{"formula": "amorphous SiCOH (atomic ratio Si:C:O:H = 43:40:9:8, 2.671 g/cc)", "xc": "r2SCAN+rVV10", "remark": "a learned potential made the glass", "modulus of elasticity [GPa]": 237, "mean bond length ⟨d⟩ [Å]": 1.888, "formation energy per atom [eV atom⁻¹]": -0.279, "P [GPa]": -7.1}